diamond-cubic Ge [Fd-3m]; GFN1-xTB (tight binding); unit-cell volume 195.1 Å³; number of atoms in the cell 8
Sr$_2$AlGaP$_4$O$_{16}$ [C2/m]; r2SCAN; conventional cell volume (48 atoms) 600.4 Å³